First-principles data

DFT (r2SCAN) gives RhIrZnGe in F-43m a free-carrier plasma frequency of 4.87 eV, a root-mean-square Fermi velocity of 5.21 ×10⁵ m/s and a ρ·λ of 14.1 ×10⁻¹⁶ Ω m². DFT (r2SCAN) predicts that Ni$_{6}$Pt$_{5}$Ru in Immm has a free-carrier plasma frequency of 5.10 eV, a root-mean-square Fermi velocity of 3.38 ×10⁵ m/s, a ρ·λ of 8.62 ×10⁻¹⁶ Ω m², a lowest Drude plasma frequency of 4.70 eV, a ħω_p (max) of 5.54 eV and a resistivity × MFP along the best axis of 7.90 ×10⁻¹⁶ Ω m².